DFT (r2SCAN) gives hexagonal Hf₂N₂Se (P6₃/mmc, #194) a strongest infrared line wavenumber of 506 1/cm, an intensity of the strongest IR band of 4500 km/mol, a total intensity of the IR-active modes of 7064 km/mol and a highest longitudinal-optic (LO) polar mode frequency of 665 1/cm.

r²SCAN+rVV10 and HSE06 predicts that tetragonal Mg₄MnTe₄S (I4̄, #82) has a strongest infrared line wavenumber of 317 1/cm, an intensity of the strongest IR band of 869 km/mol, a total intensity of the IR-active modes of 2793 km/mol and a highest longitudinal-optic (LO) polar mode frequency of 346 1/cm.

DFT (r2SCAN) predicts that pyrochlore Nd₂Pt₂O₇ has a strongest infrared line wavenumber of 568 1/cm, an intensity of the strongest IR band of 3644 km/mol, a total intensity of the IR-active modes of 6786 km/mol and a highest longitudinal-optic (LO) polar mode frequency of 636 1/cm.

r²SCAN+U and HSE06 predicts that triclinic MgCoGe₂O₆ (P1̄, #2) has a strongest infrared line wavenumber of 741 1/cm, an intensity of the strongest IR band of 936 km/mol, a total intensity of the IR-active modes of 5799 km/mol and a highest longitudinal-optic (LO) polar mode frequency of 890 1/cm.

DFT (r2SCAN) gives hexagonal Dy₃CuSiSe₇ (P6₃, #173) a strongest infrared line wavenumber of 167 1/cm, an intensity of the strongest IR band of 719 km/mol, a total intensity of the IR-active modes of 2951 km/mol and a highest longitudinal-optic (LO) polar mode frequency of 450 1/cm.

DFT (r2SCAN) predicts that monoclinic Cu₂ZnSiTe₂S₂ (C2, #5) has a strongest infrared line wavenumber of 458 1/cm, an intensity of the strongest IR band of 529 km/mol, a total intensity of the IR-active modes of 1942 km/mol and a highest longitudinal-optic (LO) polar mode frequency of 477 1/cm.

r²SCAN+rVV10 and r²SCAN gives monoclinic Tl₃Cu₃Ta₂S₈ (C2, #5) a strongest infrared line wavenumber of 406 1/cm, an intensity of the strongest IR band of 472 km/mol, a total intensity of the IR-active modes of 2567 km/mol and a highest longitudinal-optic (LO) polar mode frequency of 440 1/cm.

DFT (r2SCAN) predicts that rhombohedral CaSnN₂ (R3̄m, #166) has a strongest infrared line wavenumber of 348 1/cm, an intensity of the strongest IR band of 3742 km/mol, a total intensity of the IR-active modes of 5263 km/mol and a highest longitudinal-optic (LO) polar mode frequency of 621 1/cm.

DFT (r2SCAN) predicts that monoclinic ZnTiNb₂O₈ (P2, #3) has a strongest infrared line wavenumber of 526 1/cm, an intensity of the strongest IR band of 2940 km/mol, a total intensity of the IR-active modes of 21740 km/mol and a highest longitudinal-optic (LO) polar mode frequency of 850 1/cm.

r²SCAN+U and HSE06 predicts that monoclinic Zn₂VO₄ (C2/m, #12) has a strongest infrared line wavenumber of 286 1/cm, an intensity of the strongest IR band of 2596 km/mol, a total intensity of the IR-active modes of 8152 km/mol and a highest longitudinal-optic (LO) polar mode frequency of 808 1/cm.

DFT (r2SCAN) predicts that monoclinic Pb₂Pd(SeO₃)₂Cl₂ (P2₁/c, #14) has a strongest infrared line wavenumber of 711 1/cm, an intensity of the strongest IR band of 1318 km/mol, a total intensity of the IR-active modes of 6650 km/mol and a highest longitudinal-optic (LO) polar mode frequency of 802 1/cm.

DFT (r2SCAN) predicts that Ba4In6O13 (Iba2) has a strongest infrared line wavenumber of 284 1/cm, an intensity of the strongest IR band of 1315 km/mol, a total intensity of the IR-active modes of 15194 km/mol and a highest longitudinal-optic (LO) polar mode frequency of 731 1/cm.

DFT (r2SCAN) gives cubic platinum diarsenide (Pa3̄, #205) a strongest infrared line wavenumber of 246 1/cm, an intensity of the strongest IR band of 205 km/mol, a total intensity of the IR-active modes of 502 km/mol and a highest longitudinal-optic (LO) polar mode frequency of 253 1/cm.

r²SCAN and HSE06 predicts that monoclinic CaAgGe₂O₆ (C2/c, #15) has a strongest infrared line wavenumber of 738 1/cm, an intensity of the strongest IR band of 1597 km/mol, a total intensity of the IR-active modes of 6499 km/mol and a highest longitudinal-optic (LO) polar mode frequency of 875 1/cm.

DFT (r2SCAN) gives orthorhombic BaSrZnO₃ (Cmcm, #63) a strongest infrared line wavenumber of 251 1/cm, an intensity of the strongest IR band of 1202 km/mol, a total intensity of the IR-active modes of 3324 km/mol and a highest longitudinal-optic (LO) polar mode frequency of 536 1/cm.

DFT (r2SCAN) predicts that SrAgScF6 (P-31c) has a strongest infrared line wavenumber of 440 1/cm, an intensity of the strongest IR band of 1154 km/mol, a total intensity of the IR-active modes of 2643 km/mol and a highest longitudinal-optic (LO) polar mode frequency of 550 1/cm.

DFT (r2SCAN) predicts that tetragonal Nb₂Rh₂InSb (I4̄2d, #122) has a strongest infrared line wavenumber of 215 1/cm, an intensity of the strongest IR band of 1234 km/mol, a total intensity of the IR-active modes of 3181 km/mol and a highest longitudinal-optic (LO) polar mode frequency of 261 1/cm.

DFT (r2SCAN) predicts that orthorhombic KBi(SO₄)Cl₂ (P2₁2₁2₁, #19) has a strongest infrared line wavenumber of 1042 1/cm, an intensity of the strongest IR band of 1006 km/mol, a total intensity of the IR-active modes of 4618 km/mol and a highest longitudinal-optic (LO) polar mode frequency of 1188 1/cm.

r²SCAN+U and HSE06 gives Na3Fe(CO3)(PO4) (P21/m) a strongest infrared line wavenumber of 1533 1/cm, an intensity of the strongest IR band of 1151 km/mol, a total intensity of the IR-active modes of 6910 km/mol and a highest longitudinal-optic (LO) polar mode frequency of 1588 1/cm.

DFT (r2SCAN) predicts that Mg4As2O (I4/mmm) has a strongest infrared line wavenumber of 130 1/cm, an intensity of the strongest IR band of 1332 km/mol, a total intensity of the IR-active modes of 5422 km/mol and a highest longitudinal-optic (LO) polar mode frequency of 560 1/cm.

r²SCAN+U and HSE06 gives Cu3NiO(PO4)2 (P21/c) a strongest infrared line wavenumber of 997 1/cm, an intensity of the strongest IR band of 1049 km/mol, a total intensity of the IR-active modes of 10076 km/mol and a highest longitudinal-optic (LO) polar mode frequency of 1169 1/cm.

DFT (r2SCAN) predicts that orthorhombic BaAg₄Se₃ (Cmcm, #63) has a strongest infrared line wavenumber of 84 1/cm, an intensity of the strongest IR band of 287 km/mol, a total intensity of the IR-active modes of 1160 km/mol and a highest longitudinal-optic (LO) polar mode frequency of 196 1/cm.

r²SCAN+U gives rhombohedral CoBO₃ (R3̄c, #167) a strongest infrared line wavenumber of 1251 1/cm, an intensity of the strongest IR band of 2476 km/mol, a total intensity of the IR-active modes of 3665 km/mol and a highest longitudinal-optic (LO) polar mode frequency of 1358 1/cm.

DFT (r2SCAN) predicts that tetragonal germanium oxide (I4̄m2, #119) has a strongest infrared line wavenumber of 845 1/cm, an intensity of the strongest IR band of 834 km/mol, a total intensity of the IR-active modes of 1740 km/mol and a highest longitudinal-optic (LO) polar mode frequency of 968 1/cm.